DFT results

compound, symmetry, system, theory, remark, result
AgMgGaTe3, "Cm, monoclinic", free carriers (electrons), r²SCAN + spin-orbit coupling, "The undoped crystal's own electrons and holes change the coefficient by 10 μV/K or more up to 10¹⁸ per cm³ at 600 K and up to 10¹⁹ at 900 K, and the second set's often at heavier doping and lower temperature too. Those values hang on the gap, and on giving electrons and holes the same relaxation time. r2SCAN usually makes a gap too narrow. HSE06 gives these bands a gap of 0.97 eV", Seebeck coefficient at 600 K (doping 1e+18 per cm³) -495 μV/K; Seebeck coefficient at 600 K (doping 1e+19 per cm³) -322 μV/K; Seebeck coefficient at 600 K (doping 1e+20 per cm³) -157 μV/K; Seebeck coefficient at 600 K (doping 1e+21 per cm³) -42 μV/K
perovskite SrHfS3, Pnma, -, r2SCAN, -, mean phonon frequency (Sr) 106 cm-1; mean phonon frequency (Hf) 113 cm-1; mean phonon frequency (S) 227 cm-1